| Compound | Symmetry | Theory | CBM effective mass [m₀] |
|---|---|---|---|
| AuKP2 | C2/c, no. 15 | r2SCAN meta-GGA | 0.30 |
| yttrium oxytungstate | P4_2/mnm, no. 136 | r2SCAN meta-GGA | 2.10 |